First-principles data

DFT-r2SCAN predicts that orthorhombic LaMg2NbN4 (Pmn21) has an elastic stiffness constant C44 of 41.8 GPa, an elastic stiffness constant C55 of 62.2 GPa and an elastic stiffness constant C66 of 53.2 GPa. r2SCAN+rVV10 gives cubic Cs4GeTe4 (P-43n) a shear elastic modulus of 5 GPa and an E of 12 GPa.